We ran r2SCAN+rVV10 with HSE06 band edges on O on F's site in Te2O3F2 (P-1) (site 2i at 0.18 0.46 0.71, in the growth that favours it most) (remark: further charges may be stable) and found that its ΔE$_f$(q = -1) with the Fermi energy at the VBM is 2.85 eV.
When a Te-site vacancy in Mo1 Se2 Te2 W1 (P-6m2) (optimal growth conditions for forming the defect) is calculated with r2SCAN+rVV10 with HSE06 band edges (remark: further charges may be stable), the ΔE$_f$(q = 0) with the Fermi energy at the VBM is 1.88 eV and the ΔE$_f$(q = -1) with the Fermi energy at the VBM is 3.04 eV.
When Eu on Zn's site in ZnGaAlO4 (Imma) (in the growth that favours it most) is calculated with r2SCAN with HSE06 band edges, the ΔE$_f$(q = +1) with the Fermi energy at the VBM is -1.35 eV and the ΔE$_f$(q = 0) with the Fermi energy at the VBM is 2.30 eV.
We ran r2SCAN with HSE06 band edges on a K self-interstitial in K1 P3 Zn4 (R-3m) (optimal growth conditions for forming the defect) (remark: further charges may be stable) and found that its ΔE$_f$(q = +1) with the Fermi energy at the VBM is 2.55 eV and its ΔE$_f$(q = 0) with the Fermi energy at the VBM is 3.60 eV.
We ran r2SCAN with HSE06 band edges on Mg on the Ga site in Al1 Ga3 P4 (I-42m) (4d site at (0, 0.5, 0.25), at the chemical potential limit giving the lowest defect formation energy) and found that its ΔE$_f$(q = 0) with the Fermi energy at the VBM is 1.55 eV and its ΔE$_f$(q = -1) with the Fermi energy at the VBM is 1.62 eV.
When N on the Te site in Cu3 Ga3 Se2 Te4 (C2) (Wyckoff 4c, x = 0.08, y = 0.25, z = 0.56, in the chemical potential limit that most favors the defect) is calculated with r2SCAN+rVV10 with HSE06 band edges, the ΔE$_f$(q = 0) with the Fermi energy at the VBM is 2.43 eV and the ΔE$_f$(q = -1) with the Fermi energy at the VBM is 2.46 eV.
We ran r2SCAN with HSE06 band edges on a N self-interstitial in Al1 Ga1 N2 (Pmc2$_1$) (optimal growth conditions for forming the defect) (remark: further charges may be stable) and found that its ΔE$_f$(q = +3) with the Fermi energy at the VBM is 2.92 eV, its ΔE$_f$(q = +2) with the Fermi energy at the VBM is 3.10 eV, its ΔE$_f$(q = +1) with the Fermi energy at the VBM is 3.53 eV, its ΔE$_f$(q = 0) with the Fermi energy at the VBM is 5.84 eV and its ΔE$_f$(q = -1) with the Fermi energy at the VBM is 8.71 eV.
We ran r2SCAN+rVV10 with HSE06 band edges on Br on the S site in rhombohedral boron monosulfide (optimal growth conditions for forming the defect) and found that its ΔE$_f$(q = +1) with the Fermi energy at the VBM is 1.98 eV, its ΔE$_f$(q = 0) with the Fermi energy at the VBM is 3.72 eV, its ΔE$_f$(q = -1) with the Fermi energy at the VBM is 6.38 eV, its ΔE$_f$(q = -2) with the Fermi energy at the VBM is 8.51 eV and its ΔE$_f$(q = -3) with the Fermi energy at the VBM is 11.21 eV.